With rev-vdW-DF2+SOC, we obtain for VFePt2 (P4/mmm) (remark: doubtful; other calculations of this phase find no net moment) a net magnetic moment of 0.91 μB per formula unit.